DFT results

formula & space group & method & remark & result \\
\hline
BaS3 & Aea2 & SOGGA & - & formation enthalpy -1.09 eV atom⁻¹ \\
zirconium titanium selenide (ZrTi4Se8) & No. 166 & r2SCAN & - & electric field gradient V_zz at Zr 1.83 ×10²¹ V/m²; η of the EFG at Zr 0.00; magnitude of the Zr quadrupole coupling constant 7.78 MHz; frequency of the uppermost Zr NQR line 2.33 MHz \\
Rb5Br4F & I4 & r²SCAN+SOC & - & valence-band spin splitting Δ_v 0.00 meV; SOC-induced conduction-band spin splitting 0.00 meV \\
AlP(110) [F-43m] covered by Si3Ge(112) [P-4m2] [diamond structure (110)] & - & r²SCAN+rVV10 with HSE06 band edges & not checked against measurements & valence-band edge of Si3Ge above that of AlP 1.43 eV; conduction-band edge of Si3Ge above that of AlP -0.01 eV \\